First-principles data

With PET-MAD-S 1.6 (machine-learned potential), we obtain for tetragonal intermetallic AuCu2Ag (I-4m2, #119) a cell volume (Z = 2) of 116.7 Å³.